## copper(I) tetrathiomolybdate (space group I$\bar{4}$2m)
r2SCAN+rVV10 results
calculated layer band gap: 1.36 eV
calculated layer least direct gap: 1.78 eV

## YAt$_{3}$ (space group C2/m)
r2SCAN+rVV10 results
calculated layer band gap: 2.84 eV
calculated layer least direct gap: 3.03 eV
calculated layer band gap with spin-orbit coupling: 1.92 eV

## zinc molybdenum oxide (space group C2/c)
DFT-HSE06 results
calculated layer band gap: 4.51 eV

## Ca2MnI6 (space group R-3)
DFT-HSE06 results
calculated layer band gap: 4.27 eV

## gallium sesquitelluride (space group P2$_{1}$/c)
DFT-HSE06 results
calculated layer band gap: 1.73 eV

## Pd$_{2}$Ba$_{8}$As (space group P$\bar{1}$)
r2SCAN+rVV10 results
calculated layer band gap: 0.00 eV

## Sn$_{2}$As$_{2}$Se$_{5}$ (space group P$\bar{3}$m1)
DFT-HSE06 results
calculated layer band gap: 0.37 eV

## Zn$_{2}$SiTe$_{4}$ (space group P$\bar{4}$2m)
DFT-HSE06 results
calculated layer band gap: 1.95 eV

## germanium(II) iodide (space group P6$_{3}$mc)
DFT-HSE06 results
calculated layer band gap: 2.80 eV

## MnGeSe$_{3}$ (space group R$\bar{3}$)
r2SCAN+rVV10 results
calculated layer band gap: 0.00 eV
calculated layer gap of one spin: 1.42 eV

## Mn$_{3}$Sb$_{2}$O$_{4}$I$_{4}$ (space group Cmce)
DFT-HSE06 results
calculated layer band gap: 3.01 eV